Crystal  Space group  Case  Theory  Remark  Result
hexagonal ZrO  P-62m  (10-11) surface  r²SCAN  on (10−11), next to Zr  Ea(NH3* dissociation, r2SCAN) 0.65 eV; adsorption energy ΔE_ads of NH3 dissociated into neighboring fragments, calculated with r2SCAN -2.72 eV; energy of the NH3 dissociation transition state with the r2SCAN functional -0.602 eV
rhombohedral AlFe3C(10-11)  R-3m  -  r²SCAN  on the FeAl side of (10−11), N next to Fe, H to Al and Fe  Ea(NH3* dissociation, r2SCAN) 1.38 eV; Ea(NH3(g) dissociative adsorption, r2SCAN) 0.48 eV; energy of the NH3 dissociation transition state with the r2SCAN functional 0.479 eV